| Compound | Symmetry | Theory | Result |
|---|---|---|---|
| Al1 Ga1 Pt1 | F-43m | r2SCAN | conventional cell volume (12 atoms) 206.9 Å³ |
| ordered Sn0.25Si0.25Ge0.5O2 | P2 | PBE+D3 | cell volume (12 atoms) 118.0 Å³ |
| Dy1 O3 Rh1 | Pnma | r2SCAN | unit cell volume (20 atoms) 227.4 Å³ |
| L21 Co2NbSn | - | r2SCAN+rVV10 | cell volume V 231.7 Å³; number of formula units Z 4 |
| ordered In0.5Ga0.5Se | R3m | PET-OMAD-S+D3(BJ) (machine-learned potential) | volume of the unit cell (hexagonal axes) 300.2 Å³; number of atoms in the cell 12 |
| Po1 Sn1 Th2 | P-6m2 | r2SCAN | unit-cell volume 140.0 Å³; number of formula units Z 1; volume per atom 35.00 Å³ |
| barium pernitride | C2/c | AM05 | unit cell volume (Z = 4) 216.2 Å³ |
| In5Ga3Se8 | P3m1 | MACE-MPA-0+D3(BJ) (machine-learned potential) | volume of the conventional unit cell 449.0 Å³; number of formula units Z 1 |
| Ce3 P1 Si5 | P-62m | PBE | volume of the conventional unit cell (Z = 1) 176.7 Å³ |
| indium monotelluride | P6_3/mmc | PBEsol | unit cell volume (Z = 2) 144.7 Å³; volume per atom 36.17 Å³ |
| Ag2 Be1 Sn1 Te4 | I-42m | r2SCAN+rVV10 | conventional cell volume 478.2 Å³; number of formula units Z 2 |
| Al7 F24 Pt1 | C2/m | r2SCAN0 | unit-cell volume 746.2 Å³; number of atoms in the cell 64; volume per atom 11.66 Å³ |
| Cu2ZnSiTe3S | P1 | HSE06 | cell volume (8 atoms) 196.6 Å³ |
| Ga2 Pt1 Rh3 | Pmc2_1 | r2SCAN | cell volume 168.1 Å³; number of formula units Z 2 |
| Ag1 Cl6 Sn2 Tl1 | P1 | r2SCAN+rVV10 | volume of the conventional unit cell 278.9 Å³; number of formula units Z 1 |
| Mg5CdS3Se3 | Pmm2 | vdW-DF2 | conventional cell volume 252.7 Å³; number of formula units Z 1; volume per atom 21.06 Å³ |
| CsBiCuTe3 | P21/m | r2SCAN+rVV10 | unit cell volume 439.4 Å³; number of atoms in the cell 12 |
| AlGa4P4Sb | R3m | GFN1-xTB (tight binding) | unit-cell volume (hexagonal axes) 696.9 Å³; number of formula units Z 3 |
| Ge3 La2 Li2 | Cmcm | r2SCAN | conventional cell volume (28 atoms) 609.3 Å³; volume per atom 21.76 Å³ |
| ordered Zn0.5Hg0.5C2N2Se1.5S0.5 | P1 | r2SCANh | cell volume (14 atoms) 308.0 Å³ |
| Hf1 Nb2 | Fd-3m | SevenNet-l3i5 (machine-learned potential) | unit cell volume (Z = 8) 476.4 Å³ |
| Zr2Au4Ag3 | C2/m | r2SCAN | cell volume V 328.0 Å³; number of atoms in the cell 18 |
| Ag1 Ca2 S4 Sb1 | P2/m | HSE06 | unit cell volume 178.9 Å³; number of atoms in the cell 8 |
| Cu1 In1 Mg1 S1 Te2 | Cm | LDA | unit cell volume (12 atoms) 324.6 Å³ |
| K1 S2 Y1 | R-3m | PET-MAD-S 1.6 (machine-learned potential) | unit-cell volume (hexagonal axes, Z = 3) 311.0 Å³ |
| Ag1 S2 Y1 | P-42_1m | LDA | unit cell volume 163.0 Å³; number of atoms in the cell 8 |
| Au2 Ba4 O1 | P2_1/m | MACE-MPA-0 (machine-learned potential) | unit-cell volume (14 atoms) 549.3 Å³ |
| SrPtSb2O6 | R3 | PBEsol | cell volume (hexagonal axes, 30 atoms) 455.0 Å³; volume per atom 15.17 Å³ |
| Nb5Mo | P-3m1 | MACE-MPA-0 (machine-learned potential) | cell volume V (6 atoms) 106.3 Å³; volume per atom 17.72 Å³ |
| Hf2ZnN | R-3m | r2SCAN | unit cell volume (hexagonal axes, Z = 3) 184.6 Å³ |
| Hf3Zr3Ta2N2 | Fmmm | PET-OMAD-S (machine-learned potential) | cell volume V 694.2 Å³; number of formula units Z 4 |
| Ag1 Co1 Ni2 | R-3m | EAM (force field) | cell volume V (hexagonal axes, Z = 3) 154.8 Å³; volume per atom 12.90 Å³ |